When SbO(AsO4) (P2_12_12_1) is calculated with DFT-r2SCAN (remark: signs depend on the cell's orientation), the piezoelectric modulus e14 is 0.10 C m⁻², the piezoelectric modulus e25 is -0.01 C m⁻² and the piezoelectric modulus e36 is 0.06 C m⁻².